hexagonal BiNa3 (P63/mmc) by r2SCAN+rVV10 -> volume 30.3 Å³/atom
Ti3TaSi4C8 (R3m) by PET-OMAD-S (machine-learned potential) -> volume 11.8 Å³/atom
PaSbS4 (C2/m) by r2SCAN+rVV10 -> volume 26.5 Å³/atom
Ca2VAsO7 (Cm) by DFT-r2SCAN -> volume 14.6 Å³/atom